DFT results

We ran DFT-r2SCAN on monoclinic MgAcLiSe₃ (P2₁/m, #11) and found that its mean Bader basin volume (Li) is 3.4 Å³, its mean Bader basin volume (Mg) is 6.4 Å³, its mean Bader basin volume (Ac) is 25.7 Å³ and its mean Bader basin volume (Se) is 37.2 Å³.